{"compound": "AgMg2InSe4", "space_group": "I-42m", "method": "r²SCAN+rVV10", "specific heat at constant volume at 298 K [J g⁻¹ K⁻¹]": 0.319}
{"compound": "AgNiAlF6", "space_group": "P-31c", "method": "r²SCAN+U", "specific heat at constant volume at 298 K [J g⁻¹ K⁻¹]": 0.595}
{"compound": "DyWO4Cl", "space_group": "C2/m", "method": "r2SCAN meta-GGA", "specific heat at constant volume at 298 K [J g⁻¹ K⁻¹]": 0.309}
{"compound": "La2H4S", "space_group": "R-3m", "method": "r2SCAN meta-GGA", "specific heat at constant volume at 298 K [J g⁻¹ K⁻¹]": 0.322}
{"compound": "AlAsTe", "space_group": "Pca21", "method": "r2SCAN meta-GGA", "specific heat at constant volume at 298 K [J g⁻¹ K⁻¹]": 0.304}
{"compound": "RbPdAlF6", "space_group": "Pnma", "method": "r2SCAN meta-GGA", "specific heat at constant volume at 298 K [J g⁻¹ K⁻¹]": 0.560}
{"compound": "PbBAsO5", "space_group": "P31", "method": "r2SCAN meta-GGA", "specific heat at constant volume at 298 K [J g⁻¹ K⁻¹]": 0.360}
{"compound": "LuNbO4", "space_group": "C2/m", "method": "r2SCAN meta-GGA", "specific heat at constant volume at 298 K [J g⁻¹ K⁻¹]": 0.348}
{"compound": "Sr2FeScO5", "space_group": "Cmc21", "method": "r²SCAN+U", "specific heat at constant volume at 298 K [J g⁻¹ K⁻¹]": 0.514}
{"compound": "BiMgO3", "space_group": "R3", "method": "r2SCAN meta-GGA", "specific heat at constant volume at 298 K [J g⁻¹ K⁻¹]": 0.358}
{"compound": "SrMgB2O5", "space_group": "P21/c", "method": "r2SCAN meta-GGA", "specific heat at constant volume at 298 K [J g⁻¹ K⁻¹]": 0.660}
{"compound": "hexagonal Tb(OH)3", "method": "r2SCAN meta-GGA", "specific heat at constant volume at 298 K [J g⁻¹ K⁻¹]": 0.521}
{"compound": "CaS3O10", "space_group": "P21/c", "method": "r2SCAN meta-GGA", "specific heat at constant volume at 298 K [J g⁻¹ K⁻¹]": 0.750}